Crystal; Space group; Functional; Onset of direct absorption at 1 per μm [eV]; Calculated onset above band gap [eV]; Onset of direct absorption at 10 per μm [eV]; Direct absorption at 589 nm [per μm]; Efficiency of an ideal solar cell 0.5 μm thick by direct absorption [%]
LiBeGaCl4; P21/m; r²SCAN+rVV10 shifted to the HSE06 gap; 5.25; 0.40; 5.40; 0.00; 0.0